{"formula": "YCo4Si", "sg": "Cmmm, orthorhombic", "xc": "r²SCAN", "total magnetic moment per formula unit [μB]": 0.00}